Simulation summary

ZnMnIn₄Se₈ (space group P4̄) by r²SCAN+rVV10 → unit-cell volume 380.9 Å³, number of formula units Z 1, volume per atom 27.21 Å³
Ag₂Cu₅ (space group C2/c) by DFT-PBEsol → volume of the unit cell 364.8 Å³, number of formula units Z 4
WMoTe₄ (space group R3m) by rVV10 → unit-cell volume (hexagonal axes) 480.7 Å³, number of formula units Z 3
ScCl3 (space group R-3) by DFT-r2SCAN → unit cell volume (hexagonal axes, Z = 6) 653.8 Å³
Na₃Ru₄Ge₄ (space group I4̄3m) by DFT-r2SCAN → unit-cell volume 425.5 Å³, number of formula units Z 2, volume per atom 19.34 Å³
Na₂CuO₂ (space group I4/mmm) by DFT-PBEsol → unit cell volume (Z = 2) 138.8 Å³
Ge₃Si₃C₈ (space group R3m) by DFT-r2SCAN → unit cell volume (hexagonal axes) 439.1 Å³, number of formula units Z 3
beryllium polyphosphate (space group P4₃2₁2) by DFT-r2SCAN → volume of the unit cell 422.3 Å³, number of formula units Z 4, volume per atom 11.73 Å³
Y2Ni2I (space group P63/mmc) by DFT-r2SCAN → conventional cell volume 231.6 Å³, number of formula units Z 2
NiAg₂Sn₂ (space group P6̄m2) by r²SCAN-L → volume of the unit cell (5 atoms) 97.46 Å³, volume per atom 19.49 Å³
AlIn2GaAs4 (space group P-42m) by PBEsol+D3(BJ) → conventional cell volume (8 atoms) 197.2 Å³, volume per atom 24.66 Å³
YInO3 (space group R3c) by SevenNet-0 (machine-learned potential) → cell volume V (hexagonal axes, Z = 6) 423.4 Å³
SnGe2O6 (space group C2) by DFT-PBE → unit-cell volume (Z = 2) 281.6 Å³
RuCo₅ (space group P6̄2m) by DFT-PBEsol → unit cell volume 64.47 Å³, number of atoms in the cell 6
YScAlN₃ (space group P3m1) by DFT-PBEsol → cell volume V 67.41 Å³, number of formula units Z 1
LiSe₂Br₆ (space group C2/m) by r²SCAN+rVV10 → unit cell volume (Z = 2) 521.5 Å³